Cu1 Ga1 Ge2 P4 in P-42m by r2SCAN+rVV10, harmonic, at constant volume => r²SCAN-calculated harmonic lattice heat capacity Cv at 298 K 172.8 J/(mol K)